Formula  Space group  Case  lab value  Method  Remark  Result
Zr4FePt  I422  -  -  r2SCAN  -  principal EFG component Vzz at the Zr site -7.84 ×10²¹ V/m²; η of the EFG at Zr 0.76; size of the Zr NMR quadrupolar coupling CQ 33.4 MHz; frequency of the uppermost Zr NQR line 9.18 MHz; η of the EFG at Fe 0.00
rubidium hexatitanate  C2/m  at 600 K  -  r2SCAN  -  3rd-order/2nd-order force ratio in percent for thermal displacements with classical statistics 20; percentage share of four-phonon interactions in the scattering of heat-conducting phonons 13; wave-like tunneling share of κL in percent 37
CuCo3Pt2  P2/m  -  -  EAM (force field)  -  bulk modulus B 192 GPa
Ca5Ag12CdTe12  P-1  -  -  HSEsol  -  theoretical Eg (with SOC) 1.19 eV; density ρ 6.56 g cm⁻³; decomposition energy (negative if stable) 23 meV/atom
SrCaP2  P-62m  -  -  r²SCAN and r²SCAN+rVV10  -  optical dielectric constant 6.88; ionic dielectric constant ε_ion 4.36; optical index n 2.62; double refraction 0.517; electronic zero-frequency reflectivity R(0) 0.201; optical polarizability 16.4 Å³ per formula unit
CsRhF4  P-1  -  -  r2SCAN  -  electron density-of-states effective mass 15 m_0; effective density of states for electrons at T = 300 K 1.5e+21 cm⁻³; energy of the next conduction band above the lowest one 0.01 eV; hole mass 27 m_0; hole density-of-states effective mass 23 m_0; valence-band effective DOS at 300 K 2.7e+21 cm⁻³
La0.5Bi0.5AlO3/SrGeO3 on SrGeO3(001)  -  -  -  a dielectric-dependent hybrid+SOC  this method failed a lab check: barrier for electrons  ΔEc (second layer relative to the first layer) -2.084 eV
Cs2SO3  P-3m1  -  -  PET-OMAD-S (machine-learned potential)  -  lowest q = 0 optical phonon frequency ν_opt (minus sign if imaginary) 28.68 cm⁻¹
SrPtP  P-6m2  -  -  r2SCAN  -  imaginary part of the dielectric constant due to interband transitions at 3 eV 3.3; imaginary part of the dielectric constant due to interband transitions at 5 eV 6.6
Cu2MgSiTe3S  Cm  Cu monovacancy (VCu)  -  HSE06  -  (0/1-) defect level above the top of the valence band 0.06 eV; (0/1-) defect level below the bottom of the conduction band 1.66 eV
LiGdO2  Pnma  -  -  r²SCAN shifted to the HSE06 gap  -  refractive index along the a axis at 589 nm 1.91; refractive index for 589 nm light polarised parallel to the b-axis 1.95; n (E ∥ c, λ = 589 nm) 1.87
α-manganese arsenide  -  -  ordered moment = 2.7 μB (NiAs type, powder, for Mn, 293 K, magnetic form factor extrapolated to zero scattering vector, neutron diffraction), saturation magnetisation = 0.842 T (hexagonal)  r2SCAN  -  largest atom-resolved magnetic moment 3.73 μB; magnetic polarization J 1.23 T; modulus of the electron spin polarization P(EF) 7 %; energy by which FM order is favored over the best competing order 75 meV per magnetic atom